{"formula": "NiTiTeO₆", "sg": "P4₂nm, #102", "xc": "r2SCAN meta-GGA", "conventional cell volume [Å³]": 192.4, "number of atoms in the cell": 18}
{"formula": "Sr₂Pt₄AuGe₃", "sg": "P4̄m2, #115", "xc": "r2SCAN meta-GGA", "conventional cell volume [Å³]": 201.8, "number of formula units Z": 1}
{"formula": "calcite-type CoCO₃", "xc": "DFT (PBE)", "conventional cell volume (hexagonal axes) [Å³]": 286.4, "number of formula units Z": 6}
{"formula": "Ta₂WAl₃", "sg": "R3̄m, #166", "xc": "r2SCAN meta-GGA", "conventional cell volume (hexagonal axes, Z = 3) [Å³]": 287.8, "volume per atom [Å³]": 15.99}